Calculations on MgCd$_{3}$Se$_{4}$ (space group P$\bar{4}$2m) (at the lattice parameters of MnCd$_{3}$Se$_{4}$) with r²SCAN yield a maximum zone-centre phonon frequency ω$_{max}$ of the modelled cell of 298.3 1/cm.
Calculations on Au1 Cr1 S2 (space group R-3m, no. 166) (-2% biaxial strain in the (10-10) plane) with PBEsol yield a maximum zone-centre phonon frequency ω$_{max}$ of the modelled cell of 450.4 1/cm, a max. atomic spin moment m$_{s}$ of 2.649 μB, an energy relative to the unstrained structure of 10.89 meV per atom and a half-trace of the in-plane stress tensor (compression negative) of -4.823 GPa.
Calculations on MgCdSe2 (space group P-4m2) with PBEsol yield a maximum zone-centre phonon frequency ω$_{max}$ of the modelled cell of 285.8 1/cm and an E$_{mix}$ (ref. MgSe and CdSe, both F$\bar{4}$3m) of 1.844 meV per atom.
With PET-OMAD-S (machine-learned potential), we obtain for Ag$_{2}$InSnSb$_{2}$ (space group Cm) a maximum zone-centre phonon frequency ω$_{max}$ of the modelled cell of 161.2 1/cm and an E$_{mix}$ (ref. AgInSb and AgSnSb, both Ima2) of 0.144 meV per atom.